| Crystal | Space group | Theory | Result |
|---|---|---|---|
| Sc7Sn3 | Immm | DFT (r2SCAN) | E_hull 34 meV per atom; cohesive energy E_c 4.37 eV atom⁻¹; density of states at the Fermi level 0.67 per eV per atom; bare linear specific-heat coefficient γ_b 15.8 mJ/(mol K²); volumetric mass density 4.87 g/cm3; formation enthalpy with spin-orbit coupling -0.573 eV atom⁻¹ |
| orthorhombic MgZnAl | Imma | DFT (r2SCAN) | E_hull 31 meV per atom; cohesive energy E_c 2.32 eV atom⁻¹; density of states at the Fermi level 0.36 per eV per atom; bare linear specific-heat coefficient γ_b 2.55 mJ/(mol K²); volumetric mass density 3.74 g/cm3 |